DFT results

PBE predicts that MgSn₃ (No. 194) has a unit cell volume of 209.4 Å³, a number of atoms in the cell of 8 and a volume per atom of 26.18 Å³.
PBEsol predicts that TiGe₂O₆ (No. 21) has a unit cell volume of 318.5 Å³ and a number of atoms in the cell of 18.
r2SCAN predicts that Co₅Si₂B (No. 140) has a unit-cell volume of 317.4 Å³ and a number of atoms in the cell of 32.
PBE predicts that AlCu (P4/mmm) has a cell volume of 27.11 Å³ and a number of formula units Z of 1.
r2SCAN gives AuAl₅Si₄ (No. 25) a unit cell volume (80 atoms) of 1474 Å³.
LDA gives Tl₃TaSe₄ (thallium tantalum selenide) (No. 217) a conventional cell volume of 458.4 Å³ and a number of atoms in the cell of 16.
r2SCAN gives TlCl (thallium chloride) (No. 225) a conventional cell volume of 266.6 Å³ and a number of formula units Z of 4.
r2SCAN gives Ca₈P₅Cl (No. 82) a volume of the unit cell (Z = 2) of 668.1 Å³.
rigid-ion Morse (force field) gives Al₄ZrGeO₁₀ (No. 38) a unit cell volume of 335.0 Å³, a number of formula units Z of 2 and a volume per atom of 10.47 Å³.
r²SCAN+U predicts that ScCrO₃ (scandium chromite) (No. 62) has a unit cell volume of 199.4 Å³, a number of formula units Z of 4 and a volume per atom of 9.970 Å³.
SevenNet-0 (machine-learned potential) gives MgZn₂O₃ (No. 156) a unit cell volume of 74.23 Å³, a number of atoms in the cell of 6 and a volume per atom of 12.37 Å³.
SevenNet-l3i5 (machine-learned potential) predicts that CdCr₂Te₄ (No. 227) has a unit cell volume of 1620 Å³ and a number of atoms in the cell of 56.